Calculated properties

With r²SCAN with HSE06 band edges, we obtain for substitutional phosphorus on the carbon site (P_C) in 21R-SiC (at (0, 0, 0.13) on Wyckoff site 3a, growth optimized to form this defect) a midgap formation energy of 1.41 eV.
Calculations on substitutional magnesium on the yttrium site (Mg_Y) in Y4GeTe4 (space group C2/m) (4i site at (0.41, 0, 0.09), under the growth conditions most favorable for the defect) with r²SCAN+rVV10 with HSE06 band edges (remark: further charges may be stable) yield a midgap formation energy of 1.05 eV.
With r²SCAN with HSE06 band edges, we obtain for Cr on Y's site in Y2OS2 (space group P21/c) (site 4e at 0.36 0.55 0.25, in the growth that favours it most) (remark: further charges may be stable) a midgap formation energy of 1.66 eV.
Calculations on Ti vacancy in La2Ti2SiO9 (space group C2/m) (site 4g at 0 0.24 0, in the growth that favours it most) with r²SCAN with HSE06 band edges yield a midgap formation energy of 3.81 eV.
With r²SCAN with HSE06 band edges, we obtain for substitutional gallium on the titanium site (Ga_Ti) in Ti(SeO3)2 (space group P21/c) (optimal growth conditions for forming the defect) a midgap formation energy of 0.26 eV.
With r²SCAN with HSE06 band edges, we obtain for substitutional aluminum on the zinc site (Al_Zn) in ordered Mg0.5Zn0.5O (space group R-3m) (optimal growth conditions for forming the defect) a midgap formation energy of -0.41 eV.
Calculations on La on Sr's site in Sr3WN4 (space group Pmn21) (site 4b at 0.24 0.33 0.5, in the growth that favours it most) with r²SCAN with HSE06 band edges yield a midgap formation energy of -0.19 eV.
Calculations on a vacant zirconium site (Va_Zr) in perovskite CaZrS3 (space group Pnma) (optimal growth conditions for forming the defect) with r²SCAN with HSE06 band edges yield a midgap formation energy of 2.80 eV.
With r²SCAN with HSE06 band edges, we obtain for F on O's site in zircon-type YAsO4 (space group I41/amd) (in the growth that favours it most) (remark: further charges may be stable) a midgap formation energy of 1.28 eV.
Calculations on interstitial La in La4Bi2S9 (space group Pnma) (in the growth that favours it most) with r²SCAN+rVV10 with HSE06 band edges (remark: further charges may be stable) yield a midgap formation energy of 2.69 eV.
Calculations on hydrogen at an interstitial site (H_i) in Nb2NiRuSn2 (space group I-42d) (optimal growth conditions for forming the defect) with r²SCAN with HSE06 band edges yield a midgap formation energy of 0.77 eV.
Calculations on substitutional fluorine on the oxygen site (F_O) in BaAg2O2 (space group I41/amd) (in equilibrium with the competing phases the host would decompose into) with r²SCAN with HSE06 band edges yield a midgap formation energy of 2.15 eV.
With r²SCAN+rVV10 with HSE06 band edges, we obtain for Te vacancy in HgZnTe2 (space group P-4m2) (in the growth that favours it most) (remark: further charges may be stable) a midgap formation energy of 1.43 eV.
With r²SCAN with HSE06 band edges, we obtain for Mg vacancy in Mg2GaPN4 (space group Pmn21) (in the growth that favours it most) a midgap formation energy of 3.87 eV.
With r²SCAN with HSE06 band edges, we obtain for hydrogen at an interstitial site (H_i) in HfSnO4 (space group Cmmm) (optimal growth conditions for forming the defect) a midgap formation energy of 0.19 eV.
With r²SCAN with HSE06 band edges, we obtain for S vacancy in HgZn2S3 (space group Fdd2) (site 16b at 0.02 0.42 0.62, in the growth that favours it most) (remark: further charges may be stable) a midgap formation energy of 1.34 eV.
With r²SCAN with HSE06 band edges, we obtain for substitutional gallium on the zirconium site (Ga_Zr) in monoclinic ZrO2 (optimal growth conditions for forming the defect) (remark: further charges may be stable) a midgap formation energy of 1.01 eV.
With r²SCAN+rVV10 with HSE06 band edges, we obtain for substitutional silicon on the aluminum site (Si_Al) in AuAlTe2 (space group Ibam) (optimal growth conditions for forming the defect) a midgap formation energy of 0.67 eV.
With r²SCAN with HSE06 band edges, we obtain for a vacant oxygen site (Va_O) in Ba3As2P4O16 (space group C2/c) (at (0.18, 0.16, 0.46), Wyckoff 8f, defect E_form minimized over allowed chemical potentials) (remark: further charges may be stable) a midgap formation energy of 2.35 eV.
Calculations on N on Te's site in HgZn3Te4 (space group Pmn21) (site 4b at 0.24 0.66 0.36, in the growth that favours it most) with r²SCAN+rVV10 with HSE06 band edges yield a midgap formation energy of 2.70 eV.
Calculations on a vacant oxygen site (Va_O) in PbAs2O6 (space group P-31m) (optimal growth conditions for forming the defect) with r²SCAN with HSE06 band edges (remark: further charges may be stable) yield a midgap formation energy of 2.22 eV.
Calculations on Ga on Ta's site in wolframite-type GaTaO4 (space group P2/c) (in the growth that favours it most) with r²SCAN with HSE06 band edges (remark: further charges may be stable) yield a midgap formation energy of 1.35 eV.
Calculations on N on Sb's site in Ti2Ni2GaSb (space group I-42d) (in the growth that favours it most) with r²SCAN with HSE06 band edges (remark: further charges may be stable) yield a midgap formation energy of 6.09 eV.
Calculations on a native oxygen interstitial (O_i) in BaMg(CO3)2 (space group R-3c) (optimal growth conditions for forming the defect) with r²SCAN with HSE06 band edges (remark: further charges may be stable) yield a midgap formation energy of 1.77 eV.